Formula, Symmetry, Functional, Result
MnBF5, "C2/c, No. 15", r²SCAN+U, calculated density 2.72 g/cm³
Ir2UGe2, "P4/nmm, No. 129", r2SCAN, magnetic moment 0.00 Bohr magnetons per atom
InIrPa, "P-62m, No. 189", r2SCAN, magnetic moment 0.00 Bohr magnetons per atom
ordered K0.6Na0.4F, "I4/mmm, No. 139", r2SCAN, E_f -2.87 eV per atom